{"formula": "MgCo2P2", "sg": "I4/mmm", "case": "double counting: fixed, bands: pbesol, kelvin: 600", "xc": "PBEsol+DMFT at 600 K with a fixed double counting", "percentage of magnetic-ion-derived states at the poorer edge of the DMFT gap Eg, reported as 0 if Eg is zero or set by a wide band [%]": 0.00, "electronic heat capacity coefficient by DMFT [mJ/(mol K²)]": 7.5}
{"formula": "Ti6Mn9Ga2Si", "sg": "P6322", "case": "double counting: fixed, bands: pbesol, kelvin: 600", "xc": "PBEsol+DMFT at 600 K with a fixed double counting", "percentage of magnetic-ion-derived states at the poorer edge of the DMFT gap Eg, reported as 0 if Eg is zero or set by a wide band [%]": 0.00, "electronic heat capacity coefficient by DMFT [mJ/(mol K²)]": 52}
{"formula": "Ti5NbC5", "sg": "Cm", "case": "double counting: fixed, bands: pbesol, kelvin: 600", "xc": "PBEsol+DMFT at 600 K with a fixed double counting", "percentage of magnetic-ion-derived states at the poorer edge of the DMFT gap Eg, reported as 0 if Eg is zero or set by a wide band [%]": 0.00, "electronic heat capacity coefficient by DMFT [mJ/(mol K²)]": 9.71}
{"formula": "YMgCo2Ni2", "sg": "Imm2", "xc": "PBEsol+DMFT at 600 K with a fixed double counting", "percentage of magnetic-ion-derived states at the poorer edge of the DMFT gap Eg, reported as 0 if Eg is zero or set by a wide band [%]": 0.00, "electronic heat capacity coefficient by DMFT [mJ/(mol K²)]": 40.2}
{"formula": "Fe3Sn6Ge", "sg": "C2/m", "case": "double counting: fixed, bands: r2scan, kelvin: 600", "xc": "r2SCAN+DMFT at 600 K with a fixed double counting", "percentage of magnetic-ion-derived states at the poorer edge of the DMFT gap Eg, reported as 0 if Eg is zero or set by a wide band [%]": 0.00, "electronic heat capacity coefficient by DMFT [mJ/(mol K²)]": 49}
{"formula": "HfV2C", "sg": "I4/mmm", "case": "double counting: fixed, bands: pbesol, kelvin: 600", "xc": "PBEsol+DMFT at 600 K with a fixed double counting", "percentage of magnetic-ion-derived states at the poorer edge of the DMFT gap Eg, reported as 0 if Eg is zero or set by a wide band [%]": 0.00, "electronic heat capacity coefficient by DMFT [mJ/(mol K²)]": 12.8}
{"formula": "Ti4MnIn3", "sg": "P4/mmm", "case": "double counting: fixed, bands: r2scan, kelvin: 600", "xc": "r2SCAN+DMFT at 600 K with a fixed double counting", "percentage of magnetic-ion-derived states at the poorer edge of the DMFT gap Eg, reported as 0 if Eg is zero or set by a wide band [%]": 0.00, "electronic heat capacity coefficient by DMFT [mJ/(mol K²)]": 48}
{"formula": "Ti6TlSb", "sg": "Amm2", "case": "double counting: fixed, bands: r2scan, kelvin: 600", "xc": "r2SCAN+DMFT at 600 K with a fixed double counting", "percentage of magnetic-ion-derived states at the poorer edge of the DMFT gap Eg, reported as 0 if Eg is zero or set by a wide band [%]": 0.00, "electronic heat capacity coefficient by DMFT [mJ/(mol K²)]": 19.76}
{"formula": "ErTiSi", "sg": "P4/nmm", "xc": "r2SCAN+DMFT at 600 K with a fixed double counting", "remark": "4f levels left out", "percentage of magnetic-ion-derived states at the poorer edge of the DMFT gap Eg, reported as 0 if Eg is zero or set by a wide band [%]": 0.00, "electronic heat capacity coefficient by DMFT [mJ/(mol K²)]": 8.31}
{"formula": "V8Ga", "sg": "I4/mmm", "xc": "PBEsol+DMFT at 600 K with a fixed double counting", "percentage of magnetic-ion-derived states at the poorer edge of the DMFT gap Eg, reported as 0 if Eg is zero or set by a wide band [%]": 0.00, "electronic heat capacity coefficient by DMFT [mJ/(mol K²)]": 37.53}
{"formula": "Gd2Ni8P", "sg": "Amm2", "xc": "PBEsol+DMFT at 600 K with a fixed double counting", "percentage of magnetic-ion-derived states at the poorer edge of the DMFT gap Eg, reported as 0 if Eg is zero or set by a wide band [%]": 0.00, "electronic heat capacity coefficient by DMFT [mJ/(mol K²)]": 30}
{"formula": "Ti3WC4", "sg": "R-3m", "xc": "r2SCAN+DMFT at 600 K with a fixed double counting", "percentage of magnetic-ion-derived states at the poorer edge of the DMFT gap Eg, reported as 0 if Eg is zero or set by a wide band [%]": 0.00, "electronic heat capacity coefficient by DMFT [mJ/(mol K²)]": 4.08}
{"formula": "La12Co6Ga", "sg": "Im-3", "xc": "r2SCAN+DMFT at 600 K with a fixed double counting", "percentage of magnetic-ion-derived states at the poorer edge of the DMFT gap Eg, reported as 0 if Eg is zero or set by a wide band [%]": 0.00, "electronic heat capacity coefficient by DMFT [mJ/(mol K²)]": 40.3}
{"formula": "Ti4Mn4Al", "sg": "R-3", "case": "double counting: fixed, bands: r2scan, kelvin: 600", "xc": "r2SCAN+DMFT at 600 K with a fixed double counting", "percentage of magnetic-ion-derived states at the poorer edge of the DMFT gap Eg, reported as 0 if Eg is zero or set by a wide band [%]": 0.00, "electronic heat capacity coefficient by DMFT [mJ/(mol K²)]": 57.6}
{"formula": "ScFe10Co5Be32", "sg": "F-43m", "case": "double counting: fixed, bands: r2scan, kelvin: 600", "xc": "r2SCAN+DMFT at 600 K with a fixed double counting", "percentage of magnetic-ion-derived states at the poorer edge of the DMFT gap Eg, reported as 0 if Eg is zero or set by a wide band [%]": 0.00, "electronic heat capacity coefficient by DMFT [mJ/(mol K²)]": 197}
{"formula": "LaNiGe3", "sg": "I4mm", "xc": "r2SCAN+DMFT at 600 K with a fixed double counting", "percentage of magnetic-ion-derived states at the poorer edge of the DMFT gap Eg, reported as 0 if Eg is zero or set by a wide band [%]": 0.00, "electronic heat capacity coefficient by DMFT [mJ/(mol K²)]": 2.60}